First-principles data

* Ra9Pr4W11O48 (P-4): r2SCAN density 7.31 g/cm³, energy above competing phases 15 meV/atom
* La5Ge3C (P63/mcm): r²SCAN+rVV10 density 6.32 g/cm³, energy above competing phases 95 meV/atom, cohesive energy 5.30 eV/atom, states at Fermi level 0.95 per eV per atom
* MgFe2Ga2N5 (C2): r2SCAN density 5.02 g/cm³, energy above competing phases 114 meV/atom, cohesive energy 4.42 eV/atom
* TaIr (P4/mmm): r2SCAN density 19.58 g/cm³, energy above competing phases -3 meV/atom, cohesive energy 8.19 eV/atom, states at Fermi level 0.68 per eV per atom
* K2NaSb (F-43m): r²SCAN+rVV10 density 2.86 g/cm³, energy above competing phases 24 meV/atom, cohesive energy 2.00 eV/atom
* Na2PbSn (Fm-3m): r2SCAN density 5.83 g/cm³, cohesive energy 2.23 eV/atom
* Na2Hf2Bi2O (I4/mmm): r2SCAN density 8.48 g/cm³, cohesive energy 4.29 eV/atom, states at Fermi level 0.43 per eV per atom
* Cs5GdO4 (Cm): r2SCAN density 5.05 g/cm³, energy above competing phases -4 meV/atom, cohesive energy 3.68 eV/atom